First-principles data

Q: What does PBEsol give for AuLa$_{2}$ (space group P-3m1, No. 164)?
A: The unit cell volume (3 atoms) is 92.02 Å³.